Calculated properties

| Crystal | Space group | System | measured | Functional | Remark | Result |
|---|---|---|---|---|---|---|
| Zn4Y3Sr | P4/mmm | - | - | r²SCAN | - | mean atomic volume 24.0 Å³ per atom |
| In2Ir2La5 | Cmce | - | - | r²SCAN | - | calculated energy gap including spin-orbit interaction 0.00 eV |
| B1 cadmium monosulfide | - | CB electrons | - | r2SCAN + spin-orbit coupling | The undoped crystal's own electrons and holes change the coefficient by 10 μV/K or more up to 10¹⁸ per cm³ at 600 K and up to 10¹⁹ at 900 K, and the second set's often at heavier doping and lower temperature too. Those values hang on the gap, and on giving electrons and holes the same relaxation time. r2SCAN usually makes a gap too narrow. HSE06 gives these bands a gap of 1.23 eV | Seebeck coefficient (1e+18 cm⁻³ doping, 300 K) -407 uV/K; Seebeck coefficient (1e+19 cm⁻³ doping, 300 K) -216 uV/K; Seebeck coefficient (1e+20 cm⁻³ doping, 300 K) -69 uV/K |
| CeSbTe | P4/nmm | - | - | r2SCAN+rVV10 | - | calculated energy gap including spin-orbit interaction 0.00 eV |
| Zn4Cu8Si4TeSe15 | P1 | - | - | HSE06 | - | calculated largest eigenvalue gap in the neighborhood of the Fermi level 1.693 eV; calculated E_gap (HOMO-LUMO) 1.693 eV |
| Cd2TeSe | R3m | - | - | HSE06 + spin-orbit coupling | - | undoped Seebeck coefficient α at 600 K (scattering rate ∝ DOS) -650 uV/K; undoped Seebeck coefficient α at 900 K (scattering rate ∝ DOS) -445 uV/K |
| Sr2Ag(PO4)2 | C2/m | - | - | HSE06 | - | calculated smallest direct band-gap energy Eg,dir 2.32 eV |
| Sr2MgIn8 | P4/mmm | - | - | r²SCAN | - | interband part of Im ε(ω) at a photon energy of 3 eV 5.3; interband part of Im ε(ω) at a photon energy of 5 eV 3.9 |
| SnZrSe3Te | P3m1 | - | - | r2SCAN+rVV10 | - | lowest zone-center optical phonon frequency (negative if imaginary) 22.69 cm-1 |
| monoclinic sodium yttrium chloride | - | - | - | r2SCAN+rVV10 | - | phonon free energy Fph(50 K) 26 meV/atom; phonon free energy Fph(100 K) 21 meV/atom; phonon free energy Fph(200 K) -2 meV/atom; phonon free energy Fph(298 K) -36 meV/atom; phonon free energy Fph(600 K) -184 meV/atom; phonon free energy Fph(1000 K) -440 meV/atom |
| Al2GaBSb4 | R3m | - | - | TASK | - | calculated electronic band gap 0.00 eV |
| Sr2FeN2 | C2/m | - | - | r²SCAN | - | formation energy from the elements -0.74 eV/atom |
| rocksalt aluminium nitride | - | - | AlN (P63mc): electron mobility 426 cm²/(V s); AlN (wurtzite, P63mc): hole mobility 14 cm²/(V s) (300 K, intrinsic) | PBEsol on HSE06 bands + spin-orbit coupling | - | electron mobility averaged over all directions at 300 K 817.3 cm² V⁻¹ s⁻¹; μp at 300 K (isotropic average) 71.17 cm² V⁻¹ s⁻¹ |
| crystalline AlNb on amorphous ZrO2 with 4.5 O/nm² between them | - | - | - | r²SCAN | a learned potential made the glass; this method failed its lab check | effective workfunction Φ_eff 3.724 eV |
| Pt4La2SbAs3 | P-4m2 | - | - | r²SCAN | - | interband part of Im ε(ω) at a photon energy of 3 eV 12; interband part of Im ε(ω) at a photon energy of 5 eV 8.6 |
| ZrCuKS3 | Cmcm | K-site vacancy, Δμ at the growth limit of lowest defect ΔHf | - | r2SCAN with HSE06 band edges | - | energy of defect formation with the Fermi level at the gap centre -0.28 eV |